Computed values

Bi(HSO₄)₃ (P6₃) | r²SCAN | volume 12 Å³ per atom
Sc₃O₄ (I4̄3m) | r²SCAN | volume 13 Å³ per atom